Simulation summary

Q: What does r²SCAN+U give for FeV$_2$(PO$_4$)$_3$ (P-1)?
A: The spontaneous magnetization is 0.38 T.

Task: estimate the r²SCAN+U result for bonattite (CuSO$_4$·3H$_2$O).
Answer: spontaneous magnetization 0.088 T

Q: What does r²SCAN+rVV10 give for CsPuVS$_4$ (P2$_1$/m)?
A: The spontaneous magnetization is 0.37 T and the DOS spin polarization at E$_F$ is 100 %.

Task: estimate the r²SCAN+rVV10 result for KNpS3 (Pm-3m).
Answer: spontaneous magnetization 0.17 T and DOS spin polarization at E$_F$ 100 %

Q: What does r²SCAN+U give for LuPu$_2$O$_4$ (Fd-3m)?
A: The spontaneous magnetization is 1.10 T and the DOS spin polarization at E$_F$ is 100 %.

Q: What does DFT-r2SCAN give for FeCoPt2 (I4/mmm)?
A: The spontaneous magnetization is 1.28 T and the DOS spin polarization at E$_F$ is -34 %.

Q: What does DFT-r2SCAN give for BaSr$_{12}$Ag$_6$ (Im-3)?
A: The spontaneous magnetization is 0.001 T and the DOS spin polarization at E$_F$ is 4 %.

Q: What does DFT-r2SCAN give for YHfRh (C2/m)?
A: The spontaneous magnetization is 0.064 T and the DOS spin polarization at E$_F$ is 5 %.

Task: estimate the DFT-r2SCAN result for EuY$_2$S$_3$ (P-3m1).
Answer: spontaneous magnetization 0.61 T and DOS spin polarization at E$_F$ 11 %

Task: estimate the r²SCAN+rVV10 result for EuScSb (I4/mmm).
Answer: spontaneous magnetization 1.12 T and DOS spin polarization at E$_F$ 75 %

Q: What does r²SCAN+rVV10 give for the rubidium magnesium uranium sulfide Rb₃Mg₂US₆ (C2/m)?
A: The spontaneous magnetization is 0.039 T.

Task: estimate the DFT-r2SCAN result for MgTi$_5$Co$_6$ (Immm).
Answer: spontaneous magnetization 0.29 T and DOS spin polarization at E$_F$ 79 %